DFT results

Compound; Symmetry; Case; Functional; μh in the photovoltaic cell [cm²/Vs]
Ba2Sr2BiSbTe; P2_12_12_1, #19; light: sun, lifetime: 1, gap: HSE06, bands: semilocal; AMSET (on r²SCAN's bands); 40.3